Calculated properties

## NbVAs2 [P21/m], (011) surface
r2SCAN results
surface energy σ: 1.40 J m-2

## Cs2 Ge2 O7 Si1 [Pmn2_1, orthorhombic], (100) facet, terminated at a different atomic plane
r2SCAN+rVV10 results
remark: may be polar
surface energy σ: 1.23 J m-2

## Al4Sb3As [P-43m], (110) surface
r2SCAN+rVV10 results
surface energy σ: 0.78 J m-2

## Au2 Mg2 Y1 [I4/mmm, tetragonal], (100) facet, 4.0-Å-thick slab
HSE06 results
remark: doubtful: it includes the strain energy of another functional's geometry
surface energy σ: 1.01 J m-2

## Co2 Ge1 Mn1 [Fm-3m, cubic], (331) facet
r2SCAN results
surface energy σ: 2.27 J m-2

## Cd1 Hg3 Mg8 Se12 [P1, triclinic], (-132) facet
r2SCAN results
surface energy σ: 0.43 J m-2

## Ba2OBr2 [Ibam], (010) surface
r2SCAN results
surface energy σ: 0.23 J m-2

## Ca2 Ga1 O5 Sc1 [Ima2, orthorhombic], (211) facet
r2SCAN results
surface energy σ: 1.31 J m-2